| Compound | Space group | Functional | Remark | κ_lat anisotropy ratio (max/min) at 300 K from BTE calculations using r2SCAN with a Hubbard U correction | κ_lat along the lowest-conductivity axis (T = 300 K, BTE, r²SCAN+U) [W m-1 K-1] | Mean phonon thermal conductivity κph at 300 K calculated using r2SCAN with a Hubbard U correction [W m-1 K-1] |
|---|---|---|---|---|---|---|
| tetragonal VFeMg₃₀O₃₂ | P4/mmm, #123 | Boltzmann equation in r2SCAN+U | without scattering by spins | 1.00 | 28.01 | 28.09 |
| perovskite copper selenite | Pnma, #62 | Boltzmann equation in r2SCAN+U | without scattering by spins | 1.49 | 4.11 | 4.94 |
| monoclinic PtCu₂Y₂Sr₂BaO₁₀ | Cm, #8 | Boltzmann equation in r2SCAN+U | without scattering by spins | 1.49 | 1.74 | 2.29 |
| monoclinic CuMgS₂O₈ | P2₁/c, #14 | Boltzmann equation in r2SCAN+U | without scattering by spins | 1.63 | 2.80 | 3.96 |